Simulation summary

compound	space group	system	theory	ΔE relative to the closest pair (lowest found, q = +2, d = 4.37 Å) [eV]
wurtzite AlN	P63mc	Si on Al's site next to Zr on Al's site	r²SCAN	-0.12